Calculated properties

In5PtY in No. 123 / DFT-r2SCAN / real dielectric function ε1(633 nm): -3.3 / imaginary part of the dielectric function at 633 nm: 29
Sc6CO2N2 in C2/m / DFT-r2SCAN / real dielectric function ε1(633 nm): 1.3 / imaginary part of the dielectric function at 633 nm: 6.8
Pd12TaMg3 in No. 123 / DFT-r2SCAN / real dielectric function ε1(633 nm): -6.3 / imaginary part of the dielectric function at 633 nm: 29
Ag2Mg3Sc in No. 26 / DFT-r2SCAN / real dielectric function ε1(633 nm): -13 / imaginary part of the dielectric function at 633 nm: 17
ZrHf2S in No. 63 / DFT-r2SCAN / real dielectric function ε1(633 nm): -1.0 / imaginary part of the dielectric function at 633 nm: 23
MgTaCo2 in P4/mmm / DFT-r2SCAN / real dielectric function ε1(633 nm): 12 / imaginary part of the dielectric function at 633 nm: 22
Mg8Pd2Pt in C2/m / DFT-r2SCAN / real dielectric function ε1(633 nm): -14 / imaginary part of the dielectric function at 633 nm: 11
CuPdMg2 in No. 123 / DFT-r2SCAN / real dielectric function ε1(633 nm): -12 / imaginary part of the dielectric function at 633 nm: 7.3
Rh2LaB2C in No. 139 / DFT-r2SCAN / real dielectric function ε1(633 nm): 5.4 / imaginary part of the dielectric function at 633 nm: 18
Ga2Ir2BaB in No. 123 / DFT-r2SCAN / real dielectric function ε1(633 nm): 6.7 / imaginary part of the dielectric function at 633 nm: 17
BiHf2 in No. 12 / DFT-r2SCAN / real dielectric function ε1(633 nm): 10 / imaginary part of the dielectric function at 633 nm: 28
CuZr2N in No. 63 / DFT-r2SCAN / real dielectric function ε1(633 nm): -3.5 / imaginary part of the dielectric function at 633 nm: 17